DFT results

orthorhombic CaPtGa2 in Cmcm by DFT (r2SCAN) -> unit cell volume 305.6 Å³, number of formula units Z 4, volume per atom 19.10 Å³
MgPbZn2Te4 in Amm2 by PET-MAD-S 1.6 (machine-learned potential) -> unit-cell volume (16 atoms) 544.9 Å³